When Y2MnFe3Al4C2 (Fmmm) is calculated with GGA-PBEsol, the average distance between Fe and its 2 nearest neighbours is 1.923 Å.

When AgAs (P212121) is calculated with r2SCAN meta-GGA, the resistivity–mean free path product along the worst axis is 422 ×10⁻¹⁶ Ω m².